CdAu2O4 in I41/a / r2SCAN shifted to the HSE06 gap / refractive index perpendicular to the c axis at 589 nm 2.57 / refractive index n in the crystallographic c direction at λ = 589 nm 2.78
ScNbCo4 in F-43m / r2SCAN / cell length a 6.719 Å / mass density 8.180 g cm⁻³ / average distance from each atom to its closest neighbor 2.504 Å
Mg4CdSe5 in Cmc21 / HSE06 / theoretical bandgap energy 3.15 eV
HfZr3S8 in R-3m, at 300 K / r2SCAN+rVV10 / κ_L along a 10 W/(m K) / κ_ph ∥ b 10 W/(m K) / κ_L along c 1.7 W/(m K)
CuGaTeS in Cc / HSE06 / theoretical bandgap energy 1.65 eV
K3Tm3NpS8 in R-3m / r2SCAN+rVV10 (remark: 4f levels left out) / hull distance 11 meV per atom / mass density 4.68 g cm⁻³ / μ_net without 4f moments 0.00 μB per formula unit
NaSbTe2 in R-3m / r2SCAN+rVV10 / cell volume per atom 31.0 A^3/atom
NaLaCoWO6 in P21 / r2SCAN+U / mean on-site interatomic force constant (IFC) for Na 37 N/m / mean on-site interatomic force constant (IFC) for La 189 N/m / mean on-site interatomic force constant (IFC) for Co 167 N/m / mean on-site interatomic force constant (IFC) for W 677 N/m / mean on-site interatomic force constant (IFC) for O 206 N/m
thorium nitride fluoride (ThNF) in R-3m, Vac_Th center / r2SCAN with HSE06 band edges / (+2/+1) defect level above the top of the valence band 0.65 eV / (+2/+1) defect level below the bottom of the conduction band 2.64 eV
Tl2TbHoS4 in P2/m / r2SCAN+rVV10 / conduction-band density-of-states effective mass 1.4 mₑ / N_c at 300 K 4e+19 cm^-3 / energy separation to the next conduction band 0.04 eV / m_h 0.36 mₑ / hole DOS effective mass 0.40 mₑ / valence-band effective DOS at 300 K 6.4e+18 cm^-3
Na3RbAg2Bi2 in Pm / HSE06 / lowest Γ-point phonon frequency excluding acoustic modes (imaginary reported as negative) 44.42 cm-1
KNa2TlBrCl3 in Pm, +1.5% equibiaxial strain in (001) / PBEsol / cell volume per atom 27.8 A^3/atom
TaZn2Ga4 in I4/mmm / r2SCAN / imaginary part of the interband dielectric function at 3 eV 22 / imaginary part of the interband dielectric function at 5 eV 9.5
Ca2AuAs in Fm-3m / PBEsol / lowest Γ-point phonon frequency excluding acoustic modes (imaginary reported as negative) 63.74 cm-1
CaAgZn2Al2 in P-3m1 / r2SCAN / EFG tensor eigenvalue V_zz for Ca -0.21 ×10²¹ V/m² / asymmetry parameter of the electric field gradient at Ca 0.00 / modulus of the calcium nuclear quadrupole coupling e²Qq/h 0.205 MHz / highest Ca NQR frequency 0.044 MHz / EFG tensor eigenvalue V_zz for Ag 0.46 ×10²¹ V/m² / asymmetry parameter of the electric field gradient at Ag 0.00
Ba5In4Te4Se7 in Imm2 / r2SCAN+rVV10 / C11 71.4 GPa / C12 25.8 GPa / C13 22.0 GPa / C22 48.5 GPa / C23 22.0 GPa / C33 46.4 GPa